Computed values

## C18H4CuF10N2O4 (P-1)
r²SCAN+rVV10 results
elastic constant (C24): -4.3 GPa
elastic constant (C25): -1.3 GPa
elastic constant (C26): -10.8 GPa
elastic constant (C34): -3.5 GPa
elastic constant (C35): -10.5 GPa
elastic constant (C36): 0.7 GPa

## YNiAl intermetallic (P-62m)
DFT (r2SCAN) results
elastic constant (C11): 137 GPa
elastic constant (C12): 65.1 GPa
elastic constant (C13): 89.5 GPa
elastic constant (C33): 129 GPa
elastic constant (C44): 59.8 GPa

## NiLa<sub>3</sub>SiS<sub>7</sub> (P1)
DFT (r2SCAN) results
elastic constant (C11): 100 GPa
elastic constant (C12): 45.8 GPa
elastic constant (C13): 46.0 GPa
elastic constant (C22): 111 GPa
elastic constant (C23): 43.7 GPa
elastic constant (C33): 112 GPa

## La<sub>3</sub>NiGa<sub>3</sub> intermetallic (C2/m)
DFT (r2SCAN) results
remark: elastically unstable
elastic constant (C46): 12.6 GPa

## Ga2TeSeS (Cc)
r²SCAN+rVV10 results
elastic constant (C46): -2.5 GPa

## Ba<sub>3</sub>ScBi<sub>3</sub> intermetallic (P2<sub>1</sub>/c)
r²SCAN+rVV10 results
elastic constant (C46): 0.6 GPa

## Na2US3 (#12)
DFT (r2SCAN) results
elastic constant (C46): 3.7 GPa

## Hf<sub>2</sub>MnPt intermetallic (P4/mmm)
DFT (r2SCAN) results
elastic constant (C11): 300 GPa
elastic constant (C12): 124 GPa
elastic constant (C13): 134 GPa
elastic constant (C33): 301 GPa
elastic constant (C44): 66.5 GPa
elastic constant (C66): 64.7 GPa

## AuY<sub>4</sub>C<sub>2</sub>S (P-6m2)
DFT (r2SCAN) results
elastic constant (C11): 178 GPa
elastic constant (C12): 65.4 GPa
elastic constant (C13): 60.2 GPa
elastic constant (C33): 194 GPa
elastic constant (C44): 46.8 GPa

## La<sub>5</sub>Cu<sub>2</sub>Zn intermetallic (I4/mcm)
DFT (r2SCAN) results
elastic constant (C11): 61.2 GPa
elastic constant (C12): 35.6 GPa
elastic constant (C13): 29.9 GPa
elastic constant (C33): 46.8 GPa
elastic constant (C44): 17.1 GPa
elastic constant (C66): 13.6 GPa

## La<sub>2</sub>MnAl<sub>3</sub> intermetallic (R-3m)
DFT (r2SCAN) results
elastic constant (C11): 125 GPa
elastic constant (C12): 27.6 GPa
elastic constant (C13): 39.4 GPa
elastic constant (C33): 124 GPa
elastic constant (C44): 47.9 GPa
elastic constant (C14): -3.3 GPa

## Hf<sub>3</sub>MnN (hafnium manganese nitride) (Cmcm)
DFT (r2SCAN) results
elastic constant (C44): 92.9 GPa
elastic constant (C55): 88.0 GPa
elastic constant (C66): 103 GPa

## VW<sub>7</sub> intermetallic (P4/mmm)
DFT (r2SCAN) results
elastic constant (C11): 494 GPa
elastic constant (C12): 223 GPa
elastic constant (C13): 195 GPa
elastic constant (C33): 528 GPa
elastic constant (C44): 132 GPa
elastic constant (C66): 167 GPa

## SrSi (Pnma)
DFT (r2SCAN) results
elastic constant (C11): 90.3 GPa
elastic constant (C12): 25.8 GPa
elastic constant (C13): 26.0 GPa
elastic constant (C22): 110 GPa
elastic constant (C23): 21.3 GPa
elastic constant (C33): 84.0 GPa

## Sr2Cu(HSeO3)2(SeO3)2 (P-1)
DFT (r2SCAN) results
elastic constant (C44): 10.4 GPa
elastic constant (C55): 25.0 GPa
elastic constant (C66): 21.3 GPa
elastic constant (C14): 1.4 GPa
elastic constant (C15): 3.6 GPa
elastic constant (C16): -8.5 GPa

## PtGaS (platinum gallium sulfide) (P2<sub>1</sub>)
DFT (r2SCAN) results
elastic constant (C46): -12.6 GPa

## TiAl (Pnma)
DFT (r2SCAN) results
elastic constant (C44): 60.3 GPa
elastic constant (C55): 38.5 GPa
elastic constant (C66): 112 GPa

## Ti<sub>11</sub>Se<sub>4</sub> (titanium selenide) (C2/m)
DFT (r2SCAN) results
elastic constant (C46): -2.2 GPa

## ordered Hf<sub>1.5</sub>Ti<sub>0.5</sub>Cu (P4mm)
DFT (r2SCAN) results
elastic constant (C11): 211 GPa
elastic constant (C12): 75.2 GPa
elastic constant (C13): 99.6 GPa
elastic constant (C33): 176 GPa
elastic constant (C44): 71.7 GPa
elastic constant (C66): 51.0 GPa

## Y<sub>5</sub>GaTe<sub>5</sub> (yttrium gallium telluride) (C2/m)
r²SCAN+rVV10 results
elastic constant (C46): 0.1 GPa

## HfNiAs (hafnium nickel arsenide) (Pnma)
DFT (r2SCAN) results
elastic constant (C44): 103 GPa
elastic constant (C55): 70.7 GPa
elastic constant (C66): 69.2 GPa

## ZnNiScO<sub>4</sub> (zinc nickel scandium oxide) (C2/c)
r²SCAN+U results
elastic constant (C44): 77.0 GPa
elastic constant (C55): 86.7 GPa
elastic constant (C66): 91.1 GPa
elastic constant (C15): 10.1 GPa
elastic constant (C25): -3.5 GPa
elastic constant (C35): 11.0 GPa

## Ca<sub>2</sub>GaIrO<sub>6</sub> (calcium gallium iridium oxide) (P2<sub>1</sub>/c)
DFT (r2SCAN) results
elastic constant (C46): -9.1 GPa

## La<sub>2</sub>Zn<sub>17</sub> intermetallic (R-3m)
DFT (r2SCAN) results
elastic constant (C11): 168 GPa
elastic constant (C12): 55.2 GPa
elastic constant (C13): 41.1 GPa
elastic constant (C33): 177 GPa
elastic constant (C44): 58.8 GPa
elastic constant (C14): -1.1 GPa

## xenotime-type lanthanum orthophosphate
DFT (r2SCAN) results
elastic constant (C11): 214 GPa
elastic constant (C12): 27.0 GPa
elastic constant (C13): 92.0 GPa
elastic constant (C33): 320 GPa
elastic constant (C44): 47.5 GPa
elastic constant (C66): 4.1 GPa

## C<sub>18</sub>H<sub>22</sub>Br<sub>4</sub>Hg<sub>2</sub>S<sub>2</sub> (P-1)
r²SCAN+rVV10 results
elastic constant (C24): 0.2 GPa
elastic constant (C25): -0.4 GPa
elastic constant (C26): -0.5 GPa
elastic constant (C34): 2.8 GPa
elastic constant (C35): 3.3 GPa
elastic constant (C36): 1.1 GPa

## Zr<sub>3</sub>PdN (zirconium palladium nitride) (Cmcm)
DFT (r2SCAN) results
elastic constant (C44): 61.6 GPa
elastic constant (C55): 93.5 GPa
elastic constant (C66): 69.0 GPa

## Na<sub>2</sub>KP<sub>3</sub>O<sub>9</sub> (P-1)
DFT (r2SCAN) results
elastic constant (C24): 0.1 GPa
elastic constant (C25): 2.4 GPa
elastic constant (C26): -3.7 GPa
elastic constant (C34): -3.6 GPa
elastic constant (C35): -0.8 GPa
elastic constant (C36): 0.8 GPa

## YMg<sub>5</sub>Ni<sub>2</sub> intermetallic (Immm)
DFT (r2SCAN) results
elastic constant (C11): 72.4 GPa
elastic constant (C12): 44.3 GPa
elastic constant (C13): 57.1 GPa
elastic constant (C22): 107 GPa
elastic constant (C23): 30.9 GPa
elastic constant (C33): 93.8 GPa

## Ag<sub>2</sub>MnFe<sub>2</sub>P<sub>3</sub>O<sub>12</sub> (C2/c)
r²SCAN+U results
elastic constant (C46): 0.2 GPa

## Ru6Al5P (Immm)
DFT (r2SCAN) results
elastic constant (C11): 396 GPa
elastic constant (C12): 153 GPa
elastic constant (C13): 149 GPa
elastic constant (C22): 388 GPa
elastic constant (C23): 146 GPa
elastic constant (C33): 395 GPa

## C<sub>7</sub>H<sub>8</sub>BNO<sub>2</sub> (P2<sub>1</sub>2<sub>1</sub>2<sub>1</sub>)
r²SCAN+rVV10 results
elastic constant (C11): 26.6 GPa
elastic constant (C12): 10.5 GPa
elastic constant (C13): 15.1 GPa
elastic constant (C22): 32.5 GPa
elastic constant (C23): 11.4 GPa
elastic constant (C33): 23.7 GPa